According to HSE06+SOC, electrons in SrBi6O4(PO4)4 (P-1) has a Seebeck coefficient at 600 K (doping 1e+18 per cm³) of -726 μV/K, a Seebeck coefficient at 600 K (doping 1e+19 per cm³) of -527 μV/K, a Seebeck coefficient at 600 K (doping 1e+20 per cm³) of -329 μV/K and a Seebeck coefficient at 600 K (doping 1e+21 per cm³) of -127 μV/K.